DFT (r2SCAN) gives YZn3Ga2 (space group Immm) an average volume of yttrium atoms by Bader partitioning of 15.8 Å^3, an average volume of zinc atoms by Bader partitioning of 17.4 Å^3 and an average volume of gallium atoms by Bader partitioning of 19.4 Å^3.

DFT (r2SCAN) predicts that Hf6Ni2S (space group C2/m) has an average volume of hafnium atoms by Bader partitioning of 17.9 Å^3, an average volume of nickel atoms by Bader partitioning of 20.7 Å^3 and an average volume of sulfur atoms by Bader partitioning of 19.4 Å^3.

DFT (r2SCAN) predicts that HfTi3Al3 (space group P63/m) has an average volume of hafnium atoms by Bader partitioning of 18.0 Å^3, an average volume of titanium atoms by Bader partitioning of 14.3 Å^3 and an average volume of aluminum atoms by Bader partitioning of 19.3 Å^3.

DFT (r2SCAN) predicts that HfPdAu (space group Cmmm) has an average volume of hafnium atoms by Bader partitioning of 12.8 Å^3, an average volume of palladium atoms by Bader partitioning of 19.0 Å^3 and an average volume of gold atoms by Bader partitioning of 20.8 Å^3.

DFT (r2SCAN) predicts that Rb2MgH3F (space group Immm) has an average volume of rubidium atoms by Bader partitioning of 27.5 Å^3, an average volume of magnesium atoms by Bader partitioning of 5.6 Å^3, an average volume of hydrogen atoms by Bader partitioning of 14.9 Å^3 and an average volume of fluorine atoms by Bader partitioning of 14.8 Å^3.

DFT (r2SCAN) gives Ruddlesden-Popper K3Zn2F7 an average volume of potassium atoms by Bader partitioning of 18.5 Å^3, an average volume of zinc atoms by Bader partitioning of 8.3 Å^3 and an average volume of fluorine atoms by Bader partitioning of 14.3 Å^3.

DFT (r2SCAN) gives Ce2O(AsO4)2 (space group Cmce) an average volume of cerium atoms by Bader partitioning of 15.7 Å^3, an average volume of arsenic atoms by Bader partitioning of 8.1 Å^3 and an average volume of oxygen atoms by Bader partitioning of 17.5 Å^3.

DFT (r2SCAN) predicts that KPd2P2 (space group C2/m) has an average volume of potassium atoms by Bader partitioning of 22.9 Å^3, an average volume of palladium atoms by Bader partitioning of 20.5 Å^3 and an average volume of phosphorus atoms by Bader partitioning of 24.2 Å^3.